When rock salt MgS is calculated with a symmetry test for piezoelectricity, the maximum energy harvesting figure of merit e31,f²/ε is 0.0 GPa, the piezoelectric d coefficient for hydrostatic loading is 0.0 pC/N, the maximum shear piezoelectric coefficient is 0.0 pC/N and the highest piezoelectric coupling k² for thickness-shear vibration is 0.0 %.